Computed values

According to r2SCAN, Li2MgRhO4 in P2/m has an energy above the hull (EAH) of 20 meV atom⁻¹, an atomisation energy per atom of 4.62 eV atom⁻¹, a Fermi-level density of states of 0.41 per eV per atom, a band-structure Sommerfeld coefficient γ_band of 7.68 mJ/(mol K²) and a ρ_calc of 4.68 g/cc.
According to r2SCAN, monoclinic Ni1 Sc8 Zn2 in C2/m, no. 12 has an energy above the hull (EAH) of 64 meV atom⁻¹, an atomisation energy per atom of 3.83 eV atom⁻¹, a Fermi-level density of states of 0.65 per eV per atom, a band-structure Sommerfeld coefficient γ_band of 16.8 mJ/(mol K²) and a ρ_calc of 4.00 g/cc.